DFT results

crystal & symmetry & method & remark & result \\
\hline
NiCoSi4 & P4/mmm & CHGNet 0.3.0 (machine-learned potential) & - & unit cell volume (6 atoms) 78.34 Å³ \\
Tl2SnCl6 & Fm-3m & r2SCAN meta-GGA & - & unit cell volume 1001 Å³; number of atoms in the cell 36; volume per atom 27.80 Å³ \\
SnPb3 & Fm-3m & PET-OMat-S (machine-learned potential) & - & cell volume V 498.7 Å³; number of formula units Z 4; volume per atom 31.17 Å³ \\
Bi2MnCa & P4/nmm & PET-OMat-S (machine-learned potential) & not the ground state & volume of the conventional unit cell 223.0 Å³; number of formula units Z 2 \\
SnPd3La3P2 & P63/mmc & r2SCAN meta-GGA & - & cell volume V 412.4 Å³; number of formula units Z 2 \\
AlRuMg & Pmmm & r2SCAN meta-GGA & - & unit cell volume 54.74 Å³; number of atoms in the cell 3 \\
Ba2ZrPbO6 & I4/m & SevenNet-0 (machine-learned potential) & - & conventional cell volume (Z = 2) 317.0 Å³; volume per atom 15.85 Å³ \\
SnGe3C6 & I-4m2 & HSE06 hybrid DFT & - & volume of the unit cell (20 atoms) 226.8 Å³ \\
TiAlN & I-4m2 & r2SCAN meta-GGA & - & unit cell volume (Z = 4) 141.7 Å³ \\
AuPd3Ti & P-1 & r2SCAN meta-GGA & - & unit-cell volume (Z = 2) 154.1 Å³ \\
RuFeSi & Pnma & DFT (PBEsol) & - & unit cell volume 140.8 Å³; number of formula units Z 4 \\
Zr2Sr2SSe5 & Amm2 & SevenNet-l3i5 (machine-learned potential) & - & volume of the conventional unit cell 554.6 Å³; number of formula units Z 2 \\
Pt4SiSn3 & Pm & PET-MAD-S 1.6 (machine-learned potential) & - & unit cell volume 147.7 Å³; number of formula units Z 1; volume per atom 18.46 Å³ \\
In2SSe2 & I41md & PET-OMat-S (machine-learned potential) & - & conventional cell volume (Z = 4) 704.2 Å³ \\
AuBa2Si & R3m & r2SCAN meta-GGA & - & volume of the unit cell (hexagonal axes, 12 atoms) 475.5 Å³; volume per atom 39.63 Å³ \\
Zn2BaP2 & I4/mmm & HSEsol & - & unit cell volume (10 atoms) 207.2 Å³ \\